Calculated properties

compound & space group & functional & electron-phonon coupling constant \\
\hline
Pd4Si & Cmmm & linear response in r2SCAN & 0.18 \\
Y$_{3}$GaN & #221 & linear response in r2SCAN & 0.24 \\
Ti3NbC4 & R-3m & linear response in r2SCAN & 0.46 \\
Hf$_{4}$ON & #14 & linear response in r2SCAN & 0.41 \\
Zr$_{2}$O & #149 & linear response in r2SCAN & 0.61 \\